DFT results

A (001) slab of Al2Ge2O7 (space group C2/c) (top layer Al, then 2 O, from the bulk band edges) was studied in DFT (r2SCAN), where its surface ionization potential (IP) equals 7.15 eV. A (102) slab of chalcopyrite AgGaSe2 (top layer Se, then Ag2Ga2Se2, from the bulk band edges) was studied in DFT (r2SCAN), where its surface ionization potential (IP) equals 5.66 eV. Within DFT (r2SCAN), a (001) slab of Mn3O8Zn3 (space group C2/m) (top layer half a plane of Mn, then Zn, from the bulk band edges) is found to have a surface ionization potential (IP) of 3.40 eV. Within DFT (r2SCAN), a (001) slab of Ba2Co2LaO8Ta (space group P4/mmm) (top layer half a plane of La, then 2 O, from the bulk band edges) (remark: The ionisation energy lies outside the usual range, so it may be wrong) is found to have a surface ionization potential (IP) of 0.90 eV. A (010) slab of ordered CdTe0.25Se0.75 (space group Pmm2) (top layer CdSe, then CdTe, from the bulk band edges) was studied in hybrid DFT (HSE06), where its surface ionization potential (IP) equals 5.85 eV. The (112) surface of kesterite Ag2ZnGeS4 (space group I-4) (ending in S over 2 S, from the bulk band edges) was studied in DFT (r2SCAN), where its surface ionization potential (IP) equals 6.41 eV. The (11-20) surface of YAlO3 (space group P63cm) was studied in DFT (r2SCAN), where its surface ionization potential (IP) equals 5.75 eV. Within hybrid DFT (HSE06), the (110) surface of stannite Cu2MnSnSe4 (space group I-42m) (ending in Cu2Se2 over MnSnSe2, from the bulk band edges) is found to have a surface ionization potential (IP) of 5.79 eV.